Simulation summary

Task: estimate the r²SCAN result for Ga<sub>2</sub>Rh<sub>3</sub>Ti (P4/mmm).
Answer: ΔE<sub>hull</sub> 92 meV atom⁻¹, cohesive energy 5.23 eV per atom, N(E<sub>F</sub>) 0.45 per eV per atom, band value of the electronic specific heat coefficient 6.42 mJ/(mol K²) and density ρ 9.85 g cm⁻³

Q: What does r²SCAN give for La3AuAl3Ge2 (P-62m)?
A: The ΔE<sub>hull</sub> is 83 meV atom⁻¹, the cohesive energy is 4.49 eV per atom, the N(E<sub>F</sub>) is 0.48 per eV per atom, the band value of the electronic specific heat coefficient is 10.17 mJ/(mol K²), the density ρ is 6.66 g cm⁻³ and the ΔE<sub>f</sub> with SOC is -0.754 eV per atom.